We ran AM05 on TiNi4In3 in I4/mmm and found that its density of states N(E) averaged over approximately E_F ± 0.2 eV is 0.448 states/eV per atom.